Q: What does r²SCAN give for Y₅Zn in P4/mmm?
A: The K0 is 45 GPa.

Task: estimate the r2SCAN+rVV10 result for InSbSe in Cm (at 300 K).
Answer: lattice thermal conductivity κL in the a direction 2.5 W/m·K, lattice thermal conductivity along the b axis 5.1 W/m·K and phonon thermal conductivity parallel to c 1.5 W/m·K

Q: What does r²SCAN give for Sr₂Cu₄InGe₃ in P-4m2?
A: The Sr 4d projected DOS at the Fermi level (states/eV per Sr atom) is 0.42, the Cu 3d projected DOS at the Fermi level (states/eV per Cu atom) is 0.15, the In 5s projected DOS at the Fermi level (states/eV per In atom) is 0.080, the In 5p projected DOS at the Fermi level (states/eV per In atom) is 0.42, the Ge 4s projected DOS at the Fermi level (states/eV per Ge atom) is 0.046 and the Ge 4p projected DOS at the Fermi level (states/eV per Ge atom) is 0.57.

Q: What does PBEsol give for CsMgSbBr₆ in P312?
A: The wavenumber of the lowest-lying optical phonon at the Brillouin zone centre (negative if imaginary) is 24.42 cm^-1, the ε∞ (isotropic average) is 3.457, the static refractive index n(0) averaged over directions is 1.859 and the birefringence Δn (ne − no) is -0.213.

Task: estimate the r2SCAN+rVV10 with HSE06 band edges result for orthorhombic Sc₂Se₃ (001) on orthorhombic LaGaO₃ (001).
Answer: VBM of Sc₂Se₃ relative to LaGaO₃ 1.87 eV and CBM of Sc₂Se₃ relative to LaGaO₃ -2.38 eV

Q: What does r2SCAN with HSE06 band edges give for a S-on-Si antisite defect (S(Si)) in calcium thiosilicate in Pnma?
A: The 0–0 transition energy for hole capture starting from charge state -1 is 2.24 eV, the lattice reorganization energy λ (h⁺ capture, initial q = -1) is 1.14 eV, the avg. phonon energy (h⁺ capture at q = -1) is 18 meV, the S (Huang–Rhys, lower bound) for h⁺ capture at q = -1 is 63.0, the classical NMP hole-capture barrier (initial charge state -1) is 0.27 eV and the peak emission energy Eem for hole capture at charge -1 (if radiative) is 1.10 eV.

Q: What does r2SCAN+rVV10 with HSE06 band edges give for tetragonal Rb₂HgO₂ (001) on cubic RuS₂ (100)?
A: The VBM of Rb₂HgO₂ relative to RuS₂ is 1.15 eV and the CBM of Rb₂HgO₂ relative to RuS₂ is 2.80 eV.

Q: What does r²SCAN give for In₂Ga₄O₉ in P-3c1 (temperature: 600 K)?
A: The cutoff frequency for 50% of the phonon heat transport in 100 nm grains is 79 cm^-1 and the cutoff frequency for 90% of the phonon heat transport in 100 nm grains is 215 cm^-1.